DFT results

LiBa4Sb3O12 (Im-3m) by r2SCAN => average self-force constant of Li 22 N/m, average self-force constant of Ba 111 N/m, average self-force constant of Sb 552 N/m, average self-force constant of O 176 N/m
Janus SnSeS (No. 156) by r2SCAN+rVV10 => average self-force constant of Sn 161 N/m, average self-force constant of Se 118 N/m, average self-force constant of S 111 N/m
Cs3Sr2USe6 (C2/m) by r2SCAN+rVV10 => average self-force constant of Cs 31 N/m, average self-force constant of Sr 77 N/m, average self-force constant of U 221 N/m, average self-force constant of Se 75 N/m
cubic GaCr3 (No. 223) by r2SCAN => average self-force constant of Cr 116 N/m, average self-force constant of Ga 136 N/m
cubic Mo2CaO4 (No. 227) by r2SCAN+U => average self-force constant of Ca 154 N/m, average self-force constant of Mo 338 N/m, average self-force constant of O 188 N/m
monoclinic LaC2IO6 (No. 15) by r2SCAN => average self-force constant of La 174 N/m, average self-force constant of C 870 N/m, average self-force constant of I 118 N/m, average self-force constant of O 385 N/m
orthorhombic VCrY2O8 (No. 22) by r2SCAN+U => average self-force constant of Y 206 N/m, average self-force constant of Cr 732 N/m, average self-force constant of V 817 N/m, average self-force constant of O 241 N/m
tetragonal CuRbC2 (No. 131) by r2SCAN => average self-force constant of Rb 25 N/m, average self-force constant of Cu 198 N/m, average self-force constant of C 554 N/m